{"compound": "ZrPtGe", "space_group": "F4̄3m, No. 216", "system": "uniaxial [110] strain of -1%", "method": "DFT-PBEsol", "lowest optical phonon frequency at Γ (imaginary shown as negative) [cm⁻¹]": 176.6}
{"compound": "ε-TiH2", "space_group": "I4/mmm", "system": "+1.12% shear strain between [001] and [110]", "method": "PET-OMAD-S (machine-learned potential)", "lowest optical phonon frequency at Γ (imaginary shown as negative) [cm⁻¹]": 1152}
{"compound": "cubic potassium tantalate", "system": "under biaxial strain of +1% in the (001) plane", "method": "DFT-PBEsol", "lowest optical phonon frequency at Γ (imaginary shown as negative) [cm⁻¹]": -100.7}
{"compound": "TiNbMo₂", "space_group": "P2/m, No. 10", "method": "DFT-r2SCAN", "lowest optical phonon frequency at Γ (imaginary shown as negative) [cm⁻¹]": 164.9}
{"compound": "zinc-blende SiGe", "system": "under biaxial strain of -1.6% in the (001) plane", "method": "DFT-PBEsol", "lowest optical phonon frequency at Γ (imaginary shown as negative) [cm⁻¹]": 416.5}
{"compound": "CsK₂P", "space_group": "Fm3̄m, No. 225", "method": "AM05", "lowest optical phonon frequency at Γ (imaginary shown as negative) [cm⁻¹]": 67.34}
{"compound": "ScGaN2", "space_group": "P3m1", "method": "DFT-PBE", "lowest optical phonon frequency at Γ (imaginary shown as negative) [cm⁻¹]": 144.5, "relative permittivity εr (electronic contribution, averaged over directions)": 6.611}
{"compound": "Hf₂ZrTiN₄", "space_group": "I4̄m2, No. 119", "method": "DFT-r2SCAN", "lowest optical phonon frequency at Γ (imaginary shown as negative) [cm⁻¹]": 111.2}